Computed values

## bilayer with SnSe₂ on top of TeO₂
HSE06 with r2SCAN's spin-orbit shift results
calculated lower sheet's gap: 3.665 eV
calculated upper sheet's gap: 1.452 eV